Calculated properties

Formula & Space group & System & Method & Electronic permittivity with the gap widened to HSE06's & Static permittivity with the gap widened to HSE06's \\
\hline
tetragonal SnGe$_2$O$_6$ & P4$_2$/mnm, #136 & carriers: electrons & PBEsol, with the gap widened to HSE06's & 4.0 & 14.0 \\